Computed values

[r²SCAN with spin–orbit coupling] C20H28S4 (P-1): magnitude of the valence-band spin splitting = 0.00 meV, valence-band spin-splitting coefficient α = 0.00 eV Å, spin-splitting energy ΔE (CB) = 0.00 meV, conduction-band spin-splitting coefficient α = 0.00 eV Å
[r²SCAN with spin–orbit coupling] RbP₃O₈ (P3̄, trigonal): magnitude of the valence-band spin splitting = 0.00 meV, valence-band spin-splitting coefficient α = 0.00 eV Å, spin-splitting energy ΔE (CB) = 0.00 meV, conduction-band spin-splitting coefficient α = 0.00 eV Å
[r²SCAN with spin–orbit coupling] KTlBr₂ (P4/mmm, tetragonal): magnitude of the valence-band spin splitting = 0.00 meV, valence-band spin-splitting coefficient α = 0.00 eV Å, spin-splitting energy ΔE (CB) = 0.00 meV, conduction-band spin-splitting coefficient α = 0.00 eV Å
[r²SCAN with spin–orbit coupling] AgHg₂InBr₄ (P1, triclinic): magnitude of the valence-band spin splitting = 12 meV, valence-band spin-splitting coefficient α = 0.10 eV Å, spin-splitting energy ΔE (CB) = 60 meV
[r²SCAN with spin–orbit coupling] AgGeNbO₅ (C2/c, monoclinic): magnitude of the valence-band spin splitting = 0.00 meV, valence-band spin-splitting coefficient α = 0.00 eV Å, spin-splitting energy ΔE (CB) = 0.00 meV, conduction-band spin-splitting coefficient α = 0.00 eV Å
[r²SCAN with spin–orbit coupling] C₁₃H₁₄O₃S₂ (P2₁, monoclinic): magnitude of the valence-band spin splitting = 0.00 meV, spin-splitting energy ΔE (CB) = 0.00 meV
[r²SCAN with spin–orbit coupling] La₄As₂O₃S₆ (Iba2, orthorhombic): magnitude of the valence-band spin splitting = 0.00 meV, spin-splitting energy ΔE (CB) = 0.00 meV
[r²SCAN with spin–orbit coupling] (NH4)2B12H12 (Fm-3): magnitude of the valence-band spin splitting = 0.00 meV, valence-band spin-splitting coefficient α = 0.00 eV Å, spin-splitting energy ΔE (CB) = 0.00 meV, conduction-band spin-splitting coefficient α = 0.00 eV Å
[r²SCAN with spin–orbit coupling] TiP₂S₆ (Fdd2, orthorhombic): magnitude of the valence-band spin splitting = 5 meV, spin-splitting energy ΔE (CB) = 10 meV
[r²SCAN with spin–orbit coupling] AgAlSnTe₄ (I4̄, tetragonal): magnitude of the valence-band spin splitting = 0.00 meV, valence-band spin-splitting coefficient α = 0.12 eV Å, spin-splitting energy ΔE (CB) = 0.00 meV, conduction-band spin-splitting coefficient α = 0.13 eV Å
[r²SCAN with spin–orbit coupling] YAgBi₂S₅ (Cmc2₁, orthorhombic): magnitude of the valence-band spin splitting = 0.00 meV, spin-splitting energy ΔE (CB) = 8 meV, conduction-band spin-splitting coefficient α = 0.26 eV Å
[r²SCAN with spin–orbit coupling] C₁₇H₁₃BF₂N₂O (P1̄, triclinic): magnitude of the valence-band spin splitting = 0.00 meV, valence-band spin-splitting coefficient α = 0.00 eV Å, spin-splitting energy ΔE (CB) = 0.00 meV, conduction-band spin-splitting coefficient α = 0.00 eV Å